r²SCAN run on LaAgIn3 [C2/m] finished: electrons per atom (filled shells, La 5d) = 2.3, band centre from the Fermi level (filled shells, La 5d) = -1.99 eV, electrons per atom (filled shells, La 4f) = 0.1, band centre from the Fermi level (filled shells, La 4f) = -1.37 eV, electrons per atom (filled shells, Ag 4d) = 9.8, band centre from the Fermi level (filled shells, Ag 4d) = -5.06 eV
r²SCAN run on BiGaSeO6 [P-31c] finished: quadrupole coupling size (Ga) = 12.3 MHz, highest NQR line (Ga) = 6.17 MHz, field gradient Vzz (Se) = 1.20 ×10²¹ V/m², field gradient's asymmetry (Se) = 0.00, field gradient Vzz (O) = 14.2 ×10²¹ V/m², field gradient's asymmetry (O) = 0.65
r²SCAN run on Nb2Fe3Ir [P63/mmc] finished: field gradient Vzz (Nb) = 2.37 ×10²¹ V/m², field gradient's asymmetry (Nb) = 0.00, quadrupole coupling size (Nb) = 18.4 MHz, highest NQR line (Nb) = 3.06 MHz, field gradient Vzz (Fe) = 3.77 ×10²¹ V/m², field gradient's asymmetry (Fe) = 0.56
HSE06 with spin–orbit coupling run on InxAl1−xN (x = 0.25)/GaN heterojunction on GaN(0001) finished: calculated first layer's gap = 3.569 eV, calculated second layer's gap = 3.223 eV
r²SCAN run on Nb2CAs MAX phase [P63/mmc], V_C^0 defect, C-rich conditions finished: unrelaxed formation energy = 1.87 eV, change of net moment = 0.0 μB
r²SCAN with spin–orbit coupling run on RuAsTe [P21/c] (remark: The undoped crystal's own electrons and holes change the coefficient by 10 μV/K or more up to 10¹⁹ per cm³ at 900 K, and the second set's often at heavier doping and lower temperature too. Those values hang on the gap, and on giving electrons and holes the same relaxation time. r2SCAN usually makes a gap too narrow. HSE06 gives these bands a gap of 1.60 eV) finished: undoped Seebeck coefficient (600 K) = -281 μV/K, undoped Seebeck coefficient (900 K) = -250 μV/K
r²SCAN+rVV10 run on Sc2CF2 [R-3m], (0001) face, terminated by F over Sc finished: surface energy = 0.1 J/m2
r²SCAN run on a-SiBAlOx (Si:B:Al = 62:23:15) (remark: a learned potential made the glass) finished: static dielectric constant = 4.04